In2AlN2Sb (I-4m2) by GGA-PBEsol -> cell volume V 217.8 Å³, number of atoms in the cell 12, volume per atom 18.15 Å³
Ti2Ru3Bi2 (R3m) by r2SCAN+SOC -> cell volume (hexagonal axes) 373.2 Å³, number of formula units Z 3
delafossite InCuO2 (R-3m) by LDA+U -> unit cell volume (hexagonal axes) 159.4 Å³, number of formula units Z 3, volume per atom 13.29 Å³
Ba2InO4 (I4/mmm) by r2SCAN meta-GGA -> unit cell volume 237.3 Å³, number of formula units Z 2